With PET-MAD-S 1.6 (machine-learned potential), we obtain for TiScMg (space group I4mm) a unit cell volume (6 atoms) of 128.1 Å³ and a volume per atom of 21.35 Å³.
Calculations on ZnSO4·7H2O (space group P2_12_12_1) with SCAN yield a unit cell volume of 936.4 Å³, a number of formula units Z of 4 and a volume per atom of 8.670 Å³.